Simulation summary

- alpha-Al2O3 (R-3c), Hf on Al's site next to Zn on Al's site: PBE0 double donor level (2+/+) above Ev 0.61 eV, donor level (+/0) above Ev 0.75 eV, acceptor level (0/-) above Ev 7.72 eV
- MgZnO2 (R-3m), N_O: DFT-HSE06 donor level (+/0) above Ev 0.87 eV, donor level (+/0) below Ec 3.60 eV, acceptor level (0/-) above Ev 1.64 eV, acceptor level (0/-) below Ec 2.82 eV
- monoclinic HfO2, (H_i + Al_Hf) complex: DFT-HSE06 donor level (+/0) above Ev 0.47 eV, donor level (+/0) below Ec 5.22 eV, transition level (0/2-) above Ev 4.43 eV, transition level (0/2-) below Ec 1.26 eV
- CdS (P63mc), S_Cd, Wyckoff site 2b, x = 1/3, y = 2/3, z = 0.17: DD-RSH-CAM double acceptor level (-/2-) above Ev 2.47 eV, double acceptor level (-/2-) below Ec 0.28 eV